DFT results

The (210) face of Pb₂CdUO₈ (Pmmm) was studied in DFT (r2SCAN) (remark: perhaps lowered by a distortion), where its surface energy γ equals 0.8 J m⁻².
BaMn(BO3)2 (R-3) was studied in r2SCAN+U, where its magnetization M equals 0.0 Bohr magnetons per atom.
SrHfS₃ (C2/m) was studied in DFT (r2SCAN), where its conduction-band density-of-states effective mass equals 1.3 mₑ, its effective density of states at the conduction band edge at 300 K equals 3.5e+19 cm⁻³, its gap to the next-higher conduction band equals 0.59 eV, its hole mass equals 0.85 mₑ, its valence-band density-of-states effective mass equals 1.6 mₑ and its 300 K effective density of valence-band states N_V equals 5.3e+19 cm⁻³.
N_O in LiTlNd₂Mo₄O₁₆ (C2/c) (Wyckoff site 8f, x = 0.15, y = 0.17, z = 0.04) was studied in r2SCAN with HSE06 band edges (remark: 4f levels left out), where its transition level ε(3+/2+) measured down from the CBM equals 3.41 eV, its transition level ε(2+/1+) measured from the VBM equals 0.62 eV, its transition level ε(2+/1+) measured down from the CBM equals 3.20 eV, its transition level ε(0/1−) measured from the VBM equals 1.29 eV and its transition level ε(0/1−) measured down from the CBM equals 2.52 eV.
Within DFT (r2SCAN), LaZnAl (Ima2) is found to have an interband imaginary permittivity ε″ at 0.5 eV of 51, an interband imaginary permittivity ε″ at 0.75 eV of 49, an interband imaginary permittivity ε″ at 1 eV of 41, an interband imaginary permittivity ε″ at 1.25 eV of 39, an interband imaginary permittivity ε″ at 1.5 eV of 29 and an interband imaginary permittivity ε″ at 2 eV of 25.
Within DFT (r2SCAN), the Ba 3d core level of Ba6Nb5S17 (P1) (reference: barium, in space group 229) is found to have a core-level-to-VBM binding energy difference of 780.83 eV, a core-level ΔE_b of 0.33 eV, a core-level binding energy shift due to initial-state effects of -0.97 eV and a relaxation contribution to the binding energy shift of 1.31 eV.
Pd₃BiSb₂ (Cmcm) was studied in DFT (r2SCAN), where its abs. cross section per particle volume (small sphere in water, 400–700 nm) equals 22 μm²/μm³ and its abs. cross section per particle volume (small sphere in water, 700–1350 nm) equals 2.9 μm²/μm³.
Oᵢ in a-Ge–O (33.3 at.% Ge and 66.7 at.% O) was studied in hybrid DFT (HSE06) (remark: this method missed its lab check; a learned potential made the glass), where its site-to-site standard deviation of the vertical transition level (+1 → 0) relative to the valence band maximum equals 0.80 eV, its site-to-site standard deviation of the vertical transition level (-1 → 0) relative to the valence band maximum equals 0.28 eV and its site-to-site standard deviation of the vertical transition level (-2 → -1) relative to the valence band maximum equals 0.23 eV.
Within DFT-PBEsol, YBeAl (P6̄m2) is found to have a rigidity modulus of 63 GPa and a Young's modulus of 150 GPa.
Within DFT (r2SCAN), hilgardite-type Ba₂B₅O₉Cl is found to have a b-axis hole mass m_h,b of 15 mₑ, a hole effective mass along the a axis of 17 mₑ and a m*_h,∥c of 42 mₑ.
L10 CoPt (P4/mmm) was studied in HSEsol (remark: doubtful: the cell isn't fully relaxed), where its min. optical phonon freq. at Γ (imag. as negative) equals 168.5 cm⁻¹.
Within r2SCAN+U, Li₂Mn₅O₁₀ (P1̄) is found to have a D_calc of 4.26 g/cc and an energy above the lowest-energy combination of other phases of 50 meV per atom.
Rb₂USCl₅ (I4mm) was studied in r2SCAN+U, where its U-site μ_spin magnitude (incl. SOC) equals 1.04 Bohr magnetons.
BNH₂ (Pmc2₁) was studied in r2SCAN+rVV10, where its D_calc equals 1.27 g/cc, its energy above the lowest-energy combination of other phases equals 126 meV per atom and its cohesive energy equals 4.52 eV/atom. When BNH2 (tetragonal, P41212) is measured, the density is 1.115 g/cm³ (115 K, calculated from lattice parameters).
Within r2SCAN+rVV10, TiN(100) on top of Ga₄GeO₈(001), fit 2 (remark: this method failed a lab check: work of separation) is found to have a W_sep of 1.67 J m⁻².
Within DFT (r2SCAN), Ca₃SiP₄ (Pnma) is found to have a conduction-band density-of-states effective mass of 1.4 mₑ, an effective density of states at the conduction band edge at 300 K of 4.4e+19 cm⁻³, a gap to the next-higher conduction band of 0.06 eV, a hole mass of 0.54 mₑ, a valence-band density-of-states effective mass of 1.4 mₑ and a 300 K effective density of valence-band states N_V of 4.3e+19 cm⁻³.